{"compound": "Eu2 O1 Sb2 Sr2", "space_group": "#139", "method": "r2SCAN", "remark": "the magnetic order is undecided", "net moment [μB/formula unit]": 14.0}
{"compound": "CaMg₈Hg₃S₁₂ (calcium magnesium mercury sulfide)", "space_group": "#1", "method": "r2SCANh", "net moment [μB/formula unit]": 0.00}
{"compound": "SnMoO₄ (tin molybdenum oxide)", "space_group": "#109", "method": "revTPSS", "net moment [μB/formula unit]": 2.00}
{"compound": "Na₃La₂PuSe₆ (sodium lanthanum plutonium selenide)", "space_group": "#12", "method": "r2SCAN+rVV10", "net moment [μB/formula unit]": 5.00}